Computed values

When rhombohedral La3ZrAl8 (R3m) is calculated with r²SCAN, the shear elastic modulus is 52.5 GPa, the Young's modulus (Y) is 129 GPa, the Poisson's ratio ν is 0.23, the calculated density is 4.72 g/cm3, the bulk modulus is 78.9 GPa and the universal anisotropy factor AU is 0.19.
When monoclinic HfZrTiNi4As4 (Pm) is calculated with r²SCAN, the shear elastic modulus is 69.2 GPa, the Young's modulus (Y) is 180 GPa, the Poisson's ratio ν is 0.30, the calculated density is 8.29 g/cm3, the bulk modulus is 147 GPa and the universal anisotropy factor AU is 0.08.
We ran r²SCAN on ScCu2Si2 (I4/mmm) and found that its shear elastic modulus is 74.8 GPa, its Young's modulus (Y) is 189 GPa, its Poisson's ratio ν is 0.26, its calculated density is 5.23 g/cm3, its bulk modulus is 131 GPa and its universal anisotropy factor AU is 0.14.
We ran r²SCAN+rVV10 on rhombohedral Sb3AsO6 (R-3m) and found that its shear elastic modulus is 16 GPa and its Young's modulus (Y) is 39 GPa.
When α-HgS (P3121) is calculated with r²SCAN, the shear elastic modulus is 11 GPa and the Young's modulus (Y) is 28 GPa.
When triclinic Tl2SiS3 (P-1) is calculated with r²SCAN+rVV10, the shear elastic modulus is 9.4 GPa, the Young's modulus (Y) is 24.8 GPa, the Poisson's ratio ν is 0.31, the calculated density is 5.71 g/cm3, the bulk modulus is 21.4 GPa and the universal anisotropy factor AU is 3.2. In experiments on it, the density is 5.62 g/cm³ (triclinic, calculated from lattice parameters, X-ray).
When tetragonal Zr5Ge2Te (I4/mcm) is calculated with r²SCAN, the shear elastic modulus is 80.0 GPa, the Young's modulus (Y) is 199 GPa, the Poisson's ratio ν is 0.24, the calculated density is 7.38 g/cm3, the bulk modulus is 128 GPa and the universal anisotropy factor AU is 0.04.
We ran r²SCAN+rVV10 on tetragonal ThSnS (P4/nmm) and found that its shear elastic modulus is 60 GPa and its Young's modulus (Y) is 149 GPa.
We ran r²SCAN on orthorhombic ZrTi2Ge (Cmcm) and found that its shear elastic modulus is 73 GPa and its Young's modulus (Y) is 183 GPa.
We ran r²SCAN on Ag2ZnSiS4 (Pc) and found that its shear elastic modulus is 20 GPa and its Young's modulus (Y) is 56 GPa.
When Ca2Pd3Ga2 (C2/m) is calculated with r²SCAN, the shear elastic modulus is 29.2 GPa, the Young's modulus (Y) is 77.3 GPa, the Poisson's ratio ν is 0.32, the calculated density is 6.55 g/cm3, the bulk modulus is 71.2 GPa and the universal anisotropy factor AU is 0.98.
We ran r²SCAN on tetragonal Y2Sc2Sn2C (I4/mmm) and found that its shear elastic modulus is 56.1 GPa, its Young's modulus (Y) is 137 GPa, its Poisson's ratio ν is 0.22, its calculated density is 5.32 g/cm3, its bulk modulus is 80.2 GPa and its universal anisotropy factor AU is 0.54.
When tetragonal La2SnSi2 (P4/mbm) is calculated with r²SCAN, the shear elastic modulus is 29.0 GPa, the Young's modulus (Y) is 75.8 GPa, the Poisson's ratio ν is 0.31, the calculated density is 5.86 g/cm3, the bulk modulus is 64.4 GPa and the universal anisotropy factor AU is 1.3.
When Mg6MnGa2 (Cm) is calculated with r²SCAN, the shear elastic modulus is 25.1 GPa, the Young's modulus (Y) is 64.1 GPa, the Poisson's ratio ν is 0.28, the calculated density is 3.20 g/cm3, the bulk modulus is 47.2 GPa and the universal anisotropy factor AU is 0.22.
We ran r²SCAN on monoclinic CaCu2GaF8 (C2/m) and found that its shear elastic modulus is 21.6 GPa, its Young's modulus (Y) is 58.9 GPa, its Poisson's ratio ν is 0.37, its calculated density is 4.22 g/cm3, its bulk modulus is 69.1 GPa and its universal anisotropy factor AU is 3.0.
When rhombohedral Ba5Y3Se8 (R-3m) is calculated with r²SCAN, the shear elastic modulus is 30 GPa and the Young's modulus (Y) is 77 GPa.